First-principles data

Crystal & Symmetry & Theory & Result \\
\hline
AlPtIrMg & F-43m & DFT (PBEsol) & unit cell volume (Z = 4) 226.4 Å³; volume per atom 14.15 Å³ \\
Sc4Sb2N & I4/mmm & DFT (r2SCAN) & unit cell volume (14 atoms) 281.4 Å³ \\
ordered Sc2LiAl0.5Ga1.5 & Amm2 & DFT (r2SCAN) & unit cell volume (20 atoms) 389.5 Å³; volume per atom 19.47 Å³ \\
Ni5Ba6O15 & R32 & PET-OMat-S (machine-learned potential) & unit cell volume (hexagonal axes) 1122 Å³; number of formula units Z 3 \\
Sn2Ge2SSe2Te & Pmm2 & hybrid DFT (HSE06) & unit cell volume 209.5 Å³; number of atoms in the cell 8 \\
ZnKSb & P63/mmc & hybrid DFT (HSE06) & unit cell volume (6 atoms) 190.5 Å³ \\
Gd3Ba3NaSi6O20 & Ama2 & DFT (r2SCAN) & unit cell volume 1956 Å³; number of atoms in the cell 132; volume per atom 14.82 Å³ \\
ordered Mg0.4Zn0.6S0.2Te0.8 & R3m & DFT-LDA & unit cell volume (hexagonal axes) 827.5 Å³; number of atoms in the cell 30 \\